DFT results

Within PBE+U, NiTi₂P₂O₁₀ in P2₁/c is found to have a unit cell volume of 356.7 Å³, a number of atoms in the cell of 30 and a volume per atom of 11.89 Å³.

Within DFT (LDA), CuBiH4 in Cmmm is found to have a unit cell volume of 127.8 Å³ and a number of formula units Z of 2.

Within r2SCAN-L, Ag₂InSn₃ in Fmm2 is found to have a cell volume (Z = 4) of 573.1 Å³.

Within HSE06+D3, matlockite-type bismuth oxide iodide is found to have a volume of the conventional unit cell of 139.1 Å³ and a number of atoms in the cell of 6.

Within SG4, W3Si2 in P4/mbm is found to have a conventional cell volume of 142.0 Å³ and a number of formula units Z of 2.

Within PET-MAD-S 1.6 (machine-learned potential), ScGaN2 in Cm is found to have a cell volume V of 199.3 Å³ and a number of atoms in the cell of 16.

ordered Cd₀.₅Hg₀.₅Se₀.₅Te₀.₅ in R3m was studied in CHGNet 0.3.0 (machine-learned potential), where its cell volume (hexagonal axes, 12 atoms) equals 398.6 Å³.

VZrPt₂S₈ in P3m1 was studied in rev-vdW-DF2, where its cell volume V (12 atoms) equals 229.3 Å³ and its volume per atom equals 19.11 Å³.

Within DFT-r2SCAN, LuZrSn₄ in I4₁md is found to have a unit cell volume of 576.5 Å³ and a number of atoms in the cell of 24.

Co₂₁Ni₂Pt in Immm was studied in EAM (force field), where its cell volume V (48 atoms) equals 539.6 Å³ and its volume per atom equals 11.24 Å³.

Within DFT-r2SCAN, AuSnSe₂ in R-3m is found to have a volume of the conventional unit cell (hexagonal axes, Z = 3) of 273.1 Å³.

Within HSE03, GaAlBP3 in Cm is found to have a unit cell volume of 205.8 Å³, a number of atoms in the cell of 12 and a volume per atom of 17.15 Å³.

HfSi₇C₄Ge₄ in P3m1 was studied in rev-vdW-DF2, where its volume of the unit cell equals 242.3 Å³ and its number of formula units Z equals 1.

Mg₄Te₃Se in Pm-3m was studied in DFT-r2SCAN, where its conventional cell volume equals 199.7 Å³ and its number of formula units Z equals 1.

Within DFT-PBEsol, Zn4Ge4Te3Se in P3m1 is found to have a cell volume of 254.5 Å³ and a number of formula units Z of 1.

SrFe4O8 in P-1 was studied in r2SCAN+U, where its cell volume equals 179.8 Å³ and its number of formula units Z equals 1.

trigonal selenium was studied in revPBE (remark: it relaxed far from the starting structure), where its conventional cell volume equals 190.7 Å³ and its number of atoms in the cell equals 3.

Rb2LiOCl in P4/mmm was studied in MS0, where its unit cell volume equals 120.3 Å³, its number of atoms in the cell equals 5 and its volume per atom equals 24.05 Å³.

Zn₃In₂O₄ in R3m was studied in DFT-r2SCAN, where its unit cell volume (hexagonal axes) equals 389.9 Å³ and its number of formula units Z equals 3.

Within DFT-PBE, RuCoPtSi₆ in I4mm is found to have a cell volume V (Z = 2) of 265.0 Å³.

Within r2SCAN+D3(BJ), Zr₃Pt₂S₇Se₃ in P3m1 is found to have a unit cell volume (15 atoms) of 326.6 Å³ and a volume per atom of 21.77 Å³.

AlNiBN in P4/nmm was studied in MACE-MPA-0 (machine-learned potential), where its unit cell volume equals 73.96 Å³ and its number of atoms in the cell equals 8.

barium sulphide in P6₃/mmc was studied in DFT (LDA), where its volume of the unit cell (4 atoms) equals 122.7 Å³.

Within r2SCAN+rVV10, KTlCdCl₆ in P312 is found to have a cell volume (9 atoms) of 262.1 Å³ and a volume per atom of 29.12 Å³.